Simulation summary

Experimentally, Te (trigonal) has a band gap of 0.33 eV (thermal gap).
Task: estimate the rev-vdW-DF2 result for tellurium [C2/c, No. 15].
Answer: calculated band gap 0.23 eV

Task: estimate the HSE06 hybrid DFT result for Ag2 Ge1 S2 Te1 [Cmc21, No. 36].
Answer: calculated band gap 1.48 eV

In the lab, CdF2 (Fm-3m) shows a bulk modulus of 100.53 GPa (fluorite, 295 K, isothermal, ultrasonic pulse).
Q: What does r2SCAN+rVV10 give for fluorite cadmium fluoride [Fm-3m, No. 225]?
A: The bulk modulus is 118 GPa.

Task: estimate the r2SCAN+rVV10 result for C10H4Cl4N2O2 [C2/c, No. 15].
Answer: m_e* 4.90 m0

Task: estimate the r2SCAN meta-GGA result for Y3Cu3Zn8 [Immm].
Answer: mean Bader atomic volume of yttrium 15.8 Å3, mean Bader atomic volume of copper 15.4 Å3 and mean Bader atomic volume of zinc 17.8 Å3

Q: What does r2SCAN meta-GGA give for CaTiPt6 intermetallic [P4/mmm, No. 123]?
A: The E_f is -0.81 eV/atom.

Q: What does r2SCAN meta-GGA give for a TiAl/ZnSe(110) stack?
A: The interfacial energy is 0.147 J/m2.

Q: What does r2SCAN with HSE06 band edges give for a Ti2Ga/BeTe(110) stack (remark: this method failed its lab check)?
A: The Schottky barrier to the conduction band is 1.29 eV and the Schottky barrier to the valence band is 1.12 eV.

Task: estimate the HSE06 hybrid DFT result for cobalt manganese selenide (CoMn5Se12) [C2/m, No. 12].
Answer: calculated band gap 0.00 eV

Q: What does r2SCAN meta-GGA give for FrAu3 intermetallic [C2/m, No. 12]?
A: The total DOS at the Fermi energy calculated with SOC is 0.32 per eV per atom.

Task: estimate the r2SCAN with HSE06 band edges result for a beryllium substitutional on boron in B2 S6 Sr3 [C2/c, No. 15].
Answer: charge-state transition level (-/0) referenced to the VBM 0.90 eV and charge-state transition level (-/0) under the CBM 2.40 eV

Q: What does r2SCAN+rVV10 give for Fr3HI2 [P-3m1]?
A: The E_f is -1.17 eV/atom.

Q: What does PET-OMAD-S (machine-learned potential) give for B1 Se1 Ta1 [R-3m, No. 166] (remark: doubtful: it includes the strain energy of another functional's geometry)?
A: The E_f is -0.83 eV/atom.

Task: estimate the r2SCAN with spin–orbit coupling result for kawazulite (Bi2Te2Se) (remark: The undoped crystal's own electrons and holes change the coefficient by 10 μV/K or more up to 10¹⁸ per cm³ at 300 K, up to 10¹⁹ at 600 K and up to 10²⁰ at 900 K, and the second set's often at heavier doping and lower temperature too. Those values, of which some even have their sign reversed, hang on the gap, and on giving electrons and holes the same relaxation time. r2SCAN usually makes a gap too narrow. HSE06 gives these bands a gap of 0.27 eV).
Answer: thermoelectric power of the undoped crystal at 300 K -26 μV/K, thermoelectric power of the undoped crystal at 600 K -16 μV/K and thermoelectric power of the undoped crystal at 900 K -12 μV/K

Q: What does r2SCAN meta-GGA give for Y3Ge [P42/n]?
A: The E_f is -0.57 eV/atom.

Q: What does r2SCAN+rVV10 with HSE06 band edges give for a vacancy on the fluorine sublattice in F3 O1 Sb1 [P-1, No. 2] (chemical potentials from equilibrium with the compound's decomposition products, position 2i, (x, y, z) = (0.4, 0.13, 0.27))?
A: The ΔH_f (E_F = E_VBM + E_g/2) is 0.93 eV.